According to r2SCAN+SOC, holes in Ba5Sb3F (I4/mcm) (remark: The undoped crystal's own electrons and holes change the coefficient by 10 μV/K or more up to 10¹⁸ per cm³ at 900 K, and the second set's often at heavier doping and lower temperature too. Those values hang on the gap, and on giving electrons and holes the same relaxation time. r2SCAN usually makes a gap too narrow. HSE06 gives these bands a gap of 0.95 eV) has a highest power factor normalised by the relaxation time at 300 K of 3.4 ×10¹⁰ W/(m K² s), a highest power factor normalised by the relaxation time at 600 K of 9.2 ×10¹⁰ W/(m K² s) and a highest power factor normalised by the relaxation time at 900 K of 13 ×10¹⁰ W/(m K² s).
At the r2SCAN level, Hf10VSb5 (I422) shows a V/N of 21 A^3/atom.